non-crystalline La2Si2O7, aluminum interstitial defect
functional: HSE06
remark: this method missed its lab check; a learned potential made the glass
1σ site-to-site variation in the vertical trap level above EV, charge state change +2 to +3: 0.70 eV
1σ site-to-site variation in the vertical trap level above EV, charge state change +1 to +2: 0.70 eV

non-crystalline Si4N2O5, bromine dopant on an oxygen site
functional: HSE06
remark: this method missed its lab check in oxides; a learned potential made the glass; HSE06 spreads holes too much in silica; only 2 of 6 sites gave a value
1σ site-to-site variation in the vertical trap level above EV, charge state change -1 to 0: 0.53 eV

non-crystalline Y2O3, carbon dopant on an yttrium site
functional: HSE06
remark: this method missed its lab check; a learned potential made the glass
1σ site-to-site variation in the vertical trap level above EV, charge state change 0 to +1: 1.26 eV
1σ site-to-site variation in the vertical trap level above EV, charge state change -1 to 0: 0.17 eV

non-crystalline Zr2Al2O7, titanium dopant on a zirconium site
functional: HSE06
remark: this method missed its lab check; a learned potential made the glass
1σ site-to-site variation in the vertical trap level above EV, charge state change 0 to -1: 0.36 eV
1σ site-to-site variation in the vertical trap level above EV, charge state change -1 to 0: 0.34 eV

non-crystalline ZrO2, electrons trapped by the film itself
functional: HSE06
remark: this method missed its lab check; a learned potential made the glass
1σ site-to-site variation in the vertical trap level above EV, charge state change -1 to 0: 0.10 eV
1σ site-to-site variation in the vertical trap level above EV, charge state change -2 to -1: 0.22 eV

non-crystalline Al2MgO4, boron dopant on an aluminum site
functional: HSE06
remark: this method missed its lab check; a learned potential made the glass; only 2 of 6 sites gave a value
1σ site-to-site variation in the vertical trap level above EV, charge state change +1 to 0: 0.21 eV

non-crystalline TiO2, manganese dopant on a titanium site
functional: HSE06
remark: this method missed its lab check; a learned potential made the glass; only 2 of 6 sites gave a value
1σ site-to-site variation in the vertical trap level above EV, charge state change 0 to +1: 0.35 eV
1σ site-to-site variation in the vertical trap level above EV, charge state change -1 to -2: 0.18 eV

non-crystalline GeO2, hydrogen interstitial defect
functional: HSE06
remark: this method missed its lab check; a learned potential made the glass
1σ site-to-site variation in the vertical trap level above EV, charge state change 0 to +1: 0.15 eV
1σ site-to-site variation in the vertical trap level above EV, charge state change -1 to 0: 0.35 eV

non-crystalline Hf2Si2N2O5, fluorine dopant on a nitrogen site
functional: HSE06
remark: this method missed its lab check in oxides; a learned potential made the glass; only 3 of 6 sites gave a value
1σ site-to-site variation in the vertical trap level above EV, charge state change +1 to +2: 1.03 eV
1σ site-to-site variation in the vertical trap level above EV, charge state change -1 to 0: 0.25 eV

amorphous Si2N2O, Te on Si's site
functional: HSE06
remark: this method missed its lab check in oxides; a learned potential made the glass
1σ site-to-site variation in the vertical trap level above EV, charge state change +2 to +1: 1.31 eV
1σ site-to-site variation in the vertical trap level above EV, charge state change -1 to 0: 0.89 eV

amorphous La2O3, Mg on La's site
functional: HSE06
remark: this method missed its lab check; a learned potential made the glass
1σ site-to-site variation in the vertical trap level above EV, charge state change 0 to -1: 0.38 eV

amorphous LaAlO3, Zr on La's site
functional: HSE06
remark: this method missed its lab check; a learned potential made the glass
1σ site-to-site variation in the vertical trap level above EV, charge state change 0 to +1: 0.37 eV
1σ site-to-site variation in the vertical trap level above EV, charge state change -1 to 0: 0.76 eV

non-crystalline Ga2O3, nitrogen interstitial defect
functional: HSE06
remark: this method missed its lab check; a learned potential made the glass; often inside a band
1σ site-to-site variation in the vertical trap level above EV, charge state change +1 to 0: 0.47 eV
1σ site-to-site variation in the vertical trap level above EV, charge state change 0 to -1: 0.23 eV
1σ site-to-site variation in the vertical trap level above EV, charge state change -2 to -3: 0.54 eV

amorphous AlN, interstitial Al
functional: HSE06
remark: this method missed its lab check in oxides; a learned potential made the glass; only 2 of 6 sites gave a value
1σ site-to-site variation in the vertical trap level above EV, charge state change +2 to +1: 0.35 eV

amorphous HfAl2O5, C on Al's site
functional: HSE06
remark: this method missed its lab check; a learned potential made the glass
1σ site-to-site variation in the vertical trap level above EV, charge state change 0 to +1: 0.29 eV
1σ site-to-site variation in the vertical trap level above EV, charge state change -1 to 0: 0.28 eV

non-crystalline Al2O3, boron dopant on an aluminum site
functional: HSE06
remark: this method missed its lab check; a learned potential made the glass; only 3 of 6 sites gave a value
1σ site-to-site variation in the vertical trap level above EV, charge state change +1 to 0: 0.13 eV
1σ site-to-site variation in the vertical trap level above EV, charge state change -1 to 0: 0.49 eV

amorphous Ta2O5, Sn on Ta's site
functional: HSE06
remark: this method missed its lab check; a learned potential made the glass; only 3 of 6 sites gave a value
1σ site-to-site variation in the vertical trap level above EV, charge state change -2 to -3: 0.14 eV